{"formula": "Gd3BiTi4O14", "sg": "P21", "xc": "r²SCAN+U", "unit cell volume (Z = 2) [Å³]": 532.8}
{"formula": "pyrochlore Lu2Ti2O7", "sg": "Fd-3m", "xc": "r²SCAN+rVV10", "unit cell volume [Å³]": 992.1, "number of formula units Z": 8}
{"formula": "Rb2MgCoF6", "sg": "P4/mmm", "xc": "PBE+U", "unit cell volume (10 atoms) [Å³]": 142.7}
{"formula": "InGa2BN4", "sg": "Cm", "xc": "PBE+D3(BJ)", "unit cell volume [Å³]": 175.2, "number of atoms in the cell": 16, "volume per atom [Å³]": 10.95}
{"formula": "PbSb2Te4", "sg": "R-3m", "xc": "r²SCAN+rVV10", "unit cell volume (hexagonal axes) [Å³]": 697.2, "number of atoms in the cell": 21}
{"formula": "Ta14NbV", "sg": "Cmmm", "xc": "DFT (r2SCAN)", "unit cell volume [Å³]": 570.2, "number of formula units Z": 2}
{"formula": "sodium cuprate(III)", "sg": "Pnma", "xc": "r²SCAN+U", "unit cell volume [Å³]": 360.3, "number of atoms in the cell": 32, "volume per atom [Å³]": 11.26}
{"formula": "Ga2S2Te", "sg": "I41md", "xc": "rev-vdW-DF2", "unit cell volume [Å³]": 511.8, "number of atoms in the cell": 20}
{"formula": "Th3RuPt2Al3", "sg": "P-62m", "xc": "DFT (r2SCAN)", "unit cell volume (Z = 1) [Å³]": 189.5}
{"formula": "Mn6Au2Sn", "sg": "P4/nmm", "xc": "DFT (r2SCAN)", "unit cell volume (18 atoms) [Å³]": 291.1}
{"formula": "MgCdScN", "sg": "R3m", "xc": "PET-OMAD-S (machine-learned potential)", "unit cell volume (hexagonal axes, Z = 12) [Å³]": 812.4}
{"formula": "CaZn3S2Se2", "sg": "R3m", "xc": "hybrid DFT (HSE06)", "unit cell volume (hexagonal axes, Z = 3) [Å³]": 575.1}